Calculations on UK3Rb2S6 (C2/m, No. 12) with r2SCAN+rVV10 yield an occupied U 5f band center relative to the Fermi level of -0.92 eV, a number of electrons in occupied 3p states per S atom of 4.7 and an occupied S 3p band center relative to the Fermi level of -1.25 eV. Calculations on an interstitial H atom in titanite-type CaGe2O5 (C2/c, No. 15) (at the allowed chemical potentials that minimize its formation energy) with r2SCAN with HSE06 band edges yield a formation energy ΔE_f with the Fermi level at the center of the bandgap of 0.30 eV.